Q: What does r2SCAN + SOC give for tetragonal MoPt9Zn2 (P4/mmm, no. 123)?
A: The magnetic anisotropy constant is 0.14 MJ/m³ and the magnetic anisotropy energy is 0.16 meV per magnetic atom.

Q: What does r2SCAN + SOC give for VFeRhIr (I-4m2)?
A: The magnetic anisotropy constant is -2.01 MJ/m³ and the magnetic anisotropy energy is -0.34 meV per magnetic atom.

Task: estimate the r2SCAN + SOC result for rhombohedral Sc4Co2CuGa (R-3m, no. 166).
Answer: magnetic anisotropy constant 0.024 MJ/m³, magnetic anisotropy energy 0.010 meV per magnetic atom and spin magnetisation 0.12 T

Q: What does r2SCAN + SOC give for CrFeB (Ima2)?
A: The magnetic anisotropy constant is 0.37 MJ/m³ and the magnetic anisotropy energy is 0.032 meV per magnetic atom.

Task: estimate the r2SCAN + SOC result for Na3Ca2RuO6 (C2/m).
Answer: magnetic anisotropy constant 0.15 MJ/m³ and magnetic anisotropy energy 0.14 meV per magnetic atom

Q: What does r2SCAN + SOC give for Mg3CrTa3N8 (R-3m)?
A: The magnetic anisotropy constant is 0.033 MJ/m³ and the magnetic anisotropy energy is 0.034 meV per magnetic atom.

Q: What does r2SCAN + SOC give for hexagonal Mg2CoGa3 (P63/mmc, no. 194)?
A: The magnetic anisotropy constant is 0.33 MJ/m³ and the magnetic anisotropy energy is 0.19 meV per magnetic atom.

Q: What does r2SCAN + SOC give for rhombohedral Ba4TiRu3O12 (R-3m, no. 166)?
A: The magnetic anisotropy constant is -6.80 MJ/m³ and the magnetic anisotropy energy is -5.7 meV per magnetic atom.

Q: What does r2SCAN + SOC give for monoclinic K3Ca(AsO4)2 (C2/m, no. 12)?
A: The magnetic anisotropy constant is 0.0027 MJ/m³, the magnetic anisotropy energy is 0.0019 meV per magnetic atom and the spin magnetisation is 0.05 T.

Q: What does r2SCAN + SOC give for tetragonal La2MgFeC (P4/mmm, no. 123)?
A: The magnetic anisotropy constant is -0.71 MJ/m³ and the magnetic anisotropy energy is -0.51 meV per magnetic atom.

Q: What does r2SCAN + SOC give for rhombohedral Ni2Rh2Ir (R-3m, no. 166)?
A: The magnetic anisotropy constant is 0.39 MJ/m³ and the magnetic anisotropy energy is 0.078 meV per magnetic atom.

Q: What does r2SCAN + SOC give for orthorhombic Co7Ir3 (Amm2, no. 38)?
A: The magnetic anisotropy constant is 1.19 MJ/m³, the magnetic anisotropy energy is 0.13 meV per magnetic atom, the magnetic hardness parameter is 0.84, the bound on the energy product is 423 kJ/m³ and the spin magnetisation is 1.46 T.

Task: estimate the r2SCAN + SOC result for rhombohedral MnTi2GeO6 (R3, no. 146).
Answer: magnetic anisotropy constant 0.019 MJ/m³ and magnetic anisotropy energy 0.014 meV per magnetic atom

Task: estimate the r2SCAN + SOC result for cubic Na4FeCl6F (F-43m, no. 216).
Answer: magnetic anisotropy constant -0.0073 MJ/m³ and magnetic anisotropy energy -0.015 meV per magnetic atom

Q: What does r2SCAN + SOC give for monoclinic TlV4O8 (Cm, no. 8)?
A: The magnetic anisotropy constant is 0.039 MJ/m³, the magnetic anisotropy energy is 0.0091 meV per magnetic atom and the spin magnetisation is 0.39 T.

Q: What does r2SCAN + SOC give for rhombohedral CrSnSe3 (R-3, no. 148)?
A: The magnetic anisotropy constant is -0.14 MJ/m³, the magnetic anisotropy energy is -0.11 meV per magnetic atom and the spin magnetisation is 0.24 T.